Calculated properties

r2SCAN with HSE06 band edges predicts that cobalt on the zinc site in As1 Ba1 F1 Zn1 (P4/nmm, #129) has a transition level above valence band (0/-1) of 0.93 eV. DFT (r2SCAN) predicts that Br2 Cl4 Rb2 Ti1 (I4/mmm, #139) (ε$_{biax}$ = +2.4% in the (001) plane) has a theoretical band gap of 2.00 eV. r2SCAN+rVV10 and r2SCAN gives ordered Hg$_{0.75}$Zn$_{0.25}$S (P-43m, #215) (remark: signs depend on the cell's orientation) a piezoelectric stress coefficient (e14) of 0.72 C/m². r2SCAN+rVV10 predicts that Al1 O6 Sb1 Sr2 (Fm-3m, #225) has a volume of 11.6 Å³/atom.